Simulation summary

Ti2NiO5 [Cmcm]
functional: DFT (PBEsol)
unit cell volume: 353.7 Å³
number of atoms in the cell: 32

Mn3Nb3Ge2As [P-62m]
functional: DFT (PBE)
volume of the conventional unit cell (Z = 1): 133.7 Å³

TaTi2C2N [P-3m1]
functional: PET-OMAD-S (machine-learned potential)
volume of the conventional unit cell (6 atoms): 60.32 Å³

rhenium (Re) [P63/mmc]
functional: SevenNet-0 (machine-learned potential)
cell volume: 60.44 Å³
number of atoms in the cell: 4